Simulation summary

We ran DFT-r2SCAN on Hf2Os3P in P63/mmc and found that its conventional cell volume is 189.2 Å³, its number of atoms in the cell is 12 and its volume per atom is 15.77 Å³.
When Sr2HfGeO6 in Fm-3m, No. 225 is calculated with MACE-MPA-0 (machine-learned potential), the conventional cell volume (40 atoms) is 504.4 Å³.
We ran DFT-HSE06 on CuAlTe2 in I-42d, No. 122 and found that its conventional cell volume is 441.7 Å³ and its number of atoms in the cell is 16.
We ran DFT-r2SCAN on VMoNi12In2 in I4/mmm, No. 139 and found that its conventional cell volume (32 atoms) is 381.5 Å³.